With r2SCAN+rVV10, we obtain for C₁₄H₁₂ClNO (space group Pc) a m* of holes at 10° from the normal to (100) of 2.7 m₀, a m_h* along b of 5.5 m₀ and a hole effective mass at 10° from the c axis of 20 m₀.
With r2SCAN + spin-orbit coupling, we obtain for CrFe₂Rh₉ (space group P4/mmm) a magnetic polarization J (spin only) of 0.49 T.
With r2SCAN + spin-orbit coupling, we obtain for Ti₂Ni₂AlSb (space group I4̄2d) (remark: The undoped crystal's own electrons and holes change the coefficient by 10 μV/K or more up to 10¹⁹ per cm³ at 600 K and up to 10²⁰ at 900 K, and the second set's often at heavier doping and lower temperature too. Those values, of which some even have their sign reversed, hang on the gap, and on giving electrons and holes the same relaxation time. HSE06 gives these bands a gap of 0.79 eV) an undoped electrical conductivity over relaxation time at 600 K of 0.029 ×10¹⁸ per Ω m s and an undoped electrical conductivity over relaxation time at 900 K of 0.45 ×10¹⁸ per Ω m s.
With r2SCAN+rVV10, we obtain for LiIn3Cl4 (space group Pmn21) a per-atom electron population of the occupied In(5s) states of 1.7, an occupied In 5s band center relative to the valence band maximum of -2.88 eV, a per-atom electron population of the occupied In(5p) states of 1.0, a per-atom electron population of the occupied Cl(3p) states of 5.5 and an occupied Cl 3p band center relative to the valence band maximum of -3.27 eV.
With r²SCAN, we obtain for PdAuAgIn (space group I4̄m2) (-1.2% biaxial strain in the (100) plane) an electronic density of states near the Fermi level (within about 0.2 eV) of 0.345 states/eV per atom, an average electron speed at the Fermi level of 10.49 10⁵ m/s, an E_strained − E_unstrained of 1.441 meV/atom and a half-trace of the in-plane stress tensor (compression negative) of -1.242 GPa.
Calculations on NbMoSe4 (space group C2/m) with LDA (remark: doubtful: it includes the strain energy of another functional's geometry) yield a formation energy from the elements of -0.78 eV/atom.
With LDA, we obtain for Zn replacing Al (ZnAl) (12-fold site) in NpAl₄ (space group C2/c) (1 in 24) (remark: not the ground state) an electronic density of states near the Fermi level (within about 0.4 eV) of 1.539 states/eV per atom, a spin polarisation in the vicinity of the Fermi level of 67.95 %, a net magnetic moment of the simulation cell (spin only) of 24.26 μB and a maximum local spin moment of 3.412 μB.
Calculations on the hexagonal MoP(101̄0)/hexagonal Ba₄Ta₂O₉(101̄0) contact with r2SCAN+rVV10 with HSE06 band edges (remark: this method failed a lab check: a barrier's change between two metals on one substrate) yield a Φ_Bn of 4.76 eV and a Φ_Bp of 0.84 eV.
With PBEsol, we obtain for ordered MoSi₀.₇₅Ge₀.₂₅ (space group C2/m) (remark: doubtful: it relaxed to a cell whose proportions differ from the given one's by over 8%) a formation energy from the elements of -0.20 eV/atom.
With r²SCAN, we obtain for LaRu2Sb2 (space group P4/nmm) (remark: metallic, and in good metals electrons carry most of the heat) a Pugh's ratio B/G of 2.98, a v_l of 4.62 km s⁻¹, a shear wave velocity of 2.23 km s⁻¹, an average speed of sound of 2.50 km s⁻¹, a Θ_D of 267 K and a minimal lattice thermal conductivity (k_min) of 0.65 W/(m·K).
With r²SCAN, we obtain for glassy W₅₆B₁₀N₃₄ (at.%) (remark: a learned potential made the glass) a constant-volume specific heat (harmonic approximation, 100 K) of 0.0961 J/(g K), a constant-volume specific heat (harmonic approximation, 150 K) of 0.127 J/(g K), a constant-volume specific heat (harmonic approximation, 200 K) of 0.150 J/(g K), a constant-volume specific heat (harmonic approximation, 250 K) of 0.168 J/(g K), a constant-volume specific heat (harmonic approximation, 300 K) of 0.181 J/(g K) and a constant-volume specific heat (harmonic approximation, 400 K) of 0.198 J/(g K).
With r2SCAN+SOC, we obtain for Ta3Cu2 (space group I4/mmm) a volume per atom of 15.5 Å³ per atom.
Calculations on the C-B pair (CN–BSi) in sinoite (disilicon dinitride oxide) with r²SCAN (remark: B_Si–C_N can rearrange into a lower defect) yield an E_bind for (B_Si–C_N)⁰ formed from B_Si⁰ + C_N⁰ (energy released on pairing) of 0.58 eV, an E_bind for (B_Si–C_N)⁻ formed from B_Si⁻ + C_N⁰ (energy released on pairing) of 0.31 eV and an E_bind for (B_Si–C_N)²⁻ formed from B_Si⁻ + C_N⁻ (energy released on pairing) of -1.08 eV.
With r²SCAN, we obtain for Ti₄Co₅Zn (space group P4/mmm) an elastic shear modulus of 91.3 GPa, a tensile modulus of 230 GPa, a Poisson ratio of 0.26, a density of 7.06 g/cm³, a bulk modulus of elasticity of 157 GPa and a universal anisotropy index A^U of 0.07.
With r2SCAN with HSE06 band edges, we obtain for Nb replacing Zr (NbZr) in strontium hexafluorozirconate (space group Cmme) a 0–0 transition energy for hole capture starting from charge state 0 of 5.49 eV, a Franck–Condon shift for hole capture at charge 0 of 1.44 eV, an average phonon energy for hole capture in charge state 0 of 62 meV, a lower limit of the Huang-Rhys parameter for hole capture at q = 0 of 23.1 and a PL peak position for radiative hole capture by the 0 charge state of 4.06 eV.
Calculations on Ca₂NiTeO₆ (space group P2₁/c) (at 300 K) with r2SCAN+U yield a κ_ph ∥ a of 5.6 W/(m·K), a κ_lat (b axis) of 5.3 W/(m·K) and a κ_ph ∥ c of 5.7 W/(m·K).